With r²SCAN, we obtain for YScCo₂Al [Imm2] a relative change in magnetic moment per unit volumetric strain, (dM/M)/(dV/V) of 3.44 and an incompressibility K of 91.1 GPa.
With LDA, we obtain for InGeBiS [P3m1] a cell volume per atom of 27.1 Å^3/atom.
Calculations on ordered Ta₀.₇₅Nb₀.₂₅N [Imm2] ((010) biaxial strain, ε = +0.5%) with PET-OMat-S (machine-learned potential) yield a cell volume per atom of 11.1 Å^3/atom.
Calculations on WMo₃Se₂S₆ [P-6m2] with r2SCAN+rVV10 shifted to the HSE06 gap yield a computed energy difference ΔE (absorption onset minus band gap) of 0.84 eV, a direct absorption edge (α = 10 μm⁻¹) of 2.02 eV, an optical absorption coefficient for vertical transitions at a wavelength of 589 nm of 11 per μm and a maximum theoretical PV efficiency for a 0.5-micrometer-thick absorber (direct absorption only) of 12.6 %.
With HSE06, we obtain for hole carriers in TbIr₃B₂ [P6/mmm] a S (900 K, doping 1e+18 cm⁻³) of -14 uV/K, a S (900 K, doping 1e+19 cm⁻³) of -14 uV/K, a S (900 K, doping 1e+20 cm⁻³) of -14 uV/K and a S (900 K, doping 1e+21 cm⁻³) of -13 uV/K.
With r2SCAN+rVV10, we obtain for Ca₃SnSe₄ [P4/mmm] a calcium phonon band centre of 173 cm⁻¹, a tin phonon band centre of 82 cm⁻¹ and a selenium phonon band centre of 121 cm⁻¹.
With r²SCAN, we obtain for KLi6IrO6 [R-3m] (remark: without LO-TO splitting) a highest optical phonon frequency at Γ of 672 cm⁻¹.
Calculations on CeSc2WO8 [Cmmm] with r²SCAN yield a n(Ce 5d) per atom summed over filled states of 1.4, a band center ε_5d − E_VBM of occupied Ce states of -3.26 eV, a n(Ce 4f) per atom summed over filled states of 0.9, a band center ε_4f − E_VBM of occupied Ce states of -1.51 eV, a n(Sc 3d) per atom summed over filled states of 1.1 and a band center ε_3d − E_VBM of occupied Sc states of -2.84 eV.
With r2SCAN+rVV10, we obtain for CaHBr₂ [C2/m] a cell volume per atom of 26.5 Å^3/atom.
Calculations on Cs₂CuAuI₆ [I4/mmm] with PBEsol yield an incompressibility of 14 GPa.
With HSE06, we obtain for RbKZn2AsP [P3m1] a computed E_gap of 1.27 eV.
With r²SCAN, we obtain for Y₃Au₂Zn₂Si₄ [Immm] a Re(ε) at 633 nm of 3.7 and an absorptive part ε_2 of the complex permittivity for 633 nm light of 17.
With r²SCAN, we obtain for Li₃Pa₃USe₈ [R-3m] a plasma energy of 1.08 eV, a Fermi velocity v_F (rms) of 1.80 ×10⁵ m/s, a figure of merit ρ_0λ of 86.7 ×10⁻¹⁶ Ω m², a minimum plasma frequency of 1.02 eV, a maximum plasma frequency of 1.19 eV and an electrical resistivity times electron mean free path (ρ·λ) for transport along the best axis of 82.4 ×10⁻¹⁶ Ω m².
With r2SCAN+rVV10, we obtain for BaCaHgP₂ [Cmc2₁] an E_above_hull of 0.0 meV/atom, a cohesion energy of 3.51 eV atom⁻¹, a mass per unit volume of 5.61 g cm⁻³ and a formation energy with SOC of -1.070 eV atom⁻¹.
With r²SCAN, we obtain for CaRu(BO₃)₂ [R-3] a magnetic moment of 0.00 μ_B/atom.
With r²SCAN, we obtain for a dilute Ni impurity in CaAuIn₂ [Cmcm] (remark: it replaces Au; with a chemical potential of -0.77 eV for the replaced atom) a dissolution energy from the elemental solute of 0.02 eV.